Calculated properties

## C4H14Cl2N2S2Te (P-1)
r2SCAN+rVV10 results
average Bader volume of C: 8.5 Å3
average Bader volume of H: 4.8 Å3
average Bader volume of N: 13.2 Å3
average Bader volume of Te: 34.9 Å3
average Bader volume of S: 28.4 Å3
average Bader volume of Cl: 35.5 Å3